Simulation summary

Q: What does GGA-PBEsol give for Si₃GeSn₂ in Imm2, no. 44?
A: The unit-cell volume is 297.5 Å³, the number of formula units Z is 2 and the volume per atom is 24.80 Å³.

Q: What does r²SCAN+rVV10 give for ordered LiPd₂Ge₀.₅Si₀.₅ in P2₁/m, no. 11?
A: The conventional cell volume is 210.6 Å³ and the number of atoms in the cell is 16.

Q: What does GGA-PBEsol give for K4Be4AsP3 in Imm2?
A: The unit cell volume is 498.8 Å³ and the number of formula units Z is 2.

Task: estimate the GGA-PBEsol result for NbCu₂Al in P4/mmm, no. 123.
Answer: volume of the unit cell 54.49 Å³ and number of formula units Z 1

Task: estimate the GGA-PBEsol result for ErBiW₂O₉ in Pnma, no. 62.
Answer: volume of the unit cell (Z = 4) 701.0 Å³

Q: What does GGA-PBE give for Cd₂AsBr in P3m1, no. 156?
A: The volume of the conventional unit cell (4 atoms) is 132.3 Å³ and the volume per atom is 33.09 Å³.

Q: What does r²SCAN give for CaNi₃CuB in P6/mmm, no. 191?
A: The unit cell volume is 149.8 Å³ and the number of formula units Z is 2.

Q: What does HSE06 give for double perovskite barium lutetium tantalate?
A: The unit cell volume (40 atoms) is 589.2 Å³.

Task: estimate the r²SCAN+rVV10 result for Tm₅S₇ in C2/m, no. 12.
Answer: cell volume 514.3 Å³ and number of formula units Z 2

Task: estimate the PET-OMat-S (machine-learned potential) result for ordered HgGeSb₁.₅As₀.₅ in C2, no. 5.
Answer: volume of the unit cell (16 atoms) 500.0 Å³

Task: estimate the r²SCAN result for ThHfN₂ in R3̄m, no. 166.
Answer: cell volume V (hexagonal axes) 168.7 Å³ and number of formula units Z 3

Task: estimate the r²SCAN+U result for tetragonal LiMnO2 in I41/amd.
Answer: cell volume V (32 atoms) 295.7 Å³